DFT results

| compound | symmetry | case | theory | result |
|---|---|---|---|---|
| CsHoSiS₄ | P2₁2₁2₁ | - | r2SCAN+rVV10 | mean phonon frequency (Cs) 56 cm-1; mean phonon frequency (Ho) 100 cm-1; mean phonon frequency (Si) 404 cm-1; mean phonon frequency (S) 247 cm-1 |
| Sr4Mg5La | P4/mmm | (110) surface, 8.6 Å film | r2SCAN | calculated band gap 0.00 eV |
| La₆RuRh₂Pd | R3 | - | r2SCAN | states at the Fermi level per eV per atom of its element (La 5d) 0.55; states at the Fermi level per eV per atom of its element (La 4f) 0.056; states at the Fermi level per eV per atom of its element (Ru 4d) 0.19; states at the Fermi level per eV per atom of its element (Rh 4d) 0.13; states at the Fermi level per eV per atom of its element (Pd 4d) 0.069 |
| Y2Si9B36C | Cm | - | r2SCAN | elastic constant (C11) 367 GPa; elastic constant (C12) 47.9 GPa; elastic constant (C13) 92.2 GPa; elastic constant (C22) 397 GPa; elastic constant (C23) 75.8 GPa; elastic constant (C33) 360 GPa |